According to HSE06+SOC, Al0.25Ga0.75Sb/Al0.0625Ga0.9375Sb on Al0.25Ga0.75Sb(110) has a conduction band step from Al₀.₂₅Ga₀.₇₅Sb to Al₀.₀₆₂₅Ga₀.₉₃₇₅Sb of -0.169 eV, a valence band step from Al₀.₀₆₂₅Ga₀.₉₃₇₅Sb to Al₀.₂₅Ga₀.₇₅Sb of -0.092 eV, a computed band gap of Al₀.₂₅Ga₀.₇₅Sb of 0.867 eV and a computed band gap of Al₀.₀₆₂₅Ga₀.₉₃₇₅Sb of 0.606 eV.
According to r²SCAN+rVV10 shifted to the HSE06 gap, tetragonal Ca₄P₂Te (space group #122) has a computed offset of the absorption onset above the band gap of 0.11 eV, a lowest photon energy with direct absorption coefficient α_dir ≥ 10 μm⁻¹ of 2.89 eV, an optical absorption coefficient for vertical transitions at a wavelength of 589 nm of 0.00 per μm and a photovoltaic efficiency limit of a 0.5 μm film from direct optical transitions of 11.4 %.